First-principles data

Formula & Symmetry & Method & Maximum squared thickness-shear coupling factor [%] & Largest thin-film piezoelectric coefficient e31,f [C m⁻²] & Highest figure of merit for piezoelectric energy harvesting [GPa] \\
\hline
Zr2Se3S3 & Pm, no. 6 & r2SCAN+rVV10 and r2SCAN & 0.1 & 0.07 & 0.03 \\
CaBiGaB2O7 & Cmm2, no. 35 & r2SCAN & 3.9 & 0.95 & 4.0 \\
TlZnAsO4 & P21 & r2SCAN & 1.8 & 0.27 & 0.65 \\
CdInPS & R3m, no. 160 & r2SCAN+rVV10 and r2SCAN & 1.2 & 0.20 & 0.4 \\
chalcopyrite AgAlS2 & I-42d, no. 122 & r2SCAN & 6.1 & 0.37 & 2.0 \\
defect chalcopyrite HgAl2Se4 & I-4 & r2SCAN & 2.9 & 0.30 & 0.91 \\
BiFe2InO6 & R3, no. 146 & r2SCAN+U and HSE06 & 2.4 & 0.31 & 0.37 \\
Ag2Al2TeSe3 & C2, no. 5 & r2SCAN+rVV10 and r2SCAN & 4.5 & 0.31 & 1.2 \\
GaAlTeO6 & P42nm, no. 102 & r2SCAN & 0.0 & 0.03 & 0.01 \\
Cu2B2SeS3 & C2, no. 5 & r2SCAN & 0.3 & 0.22 & 0.6 \\